DFT results

SiBCNH3Cl5 [P21/m] by r²SCAN+rVV10 (remark: elastically unstable) → elastic constant (C46) 2.2 GPa
CaFeP₂O₇ [P-1] by r²SCAN+U → elastic constant (C11) 209 GPa, elastic constant (C12) 52.7 GPa, elastic constant (C13) 41.9 GPa, elastic constant (C22) 161 GPa, elastic constant (C23) 63.9 GPa, elastic constant (C33) 99.7 GPa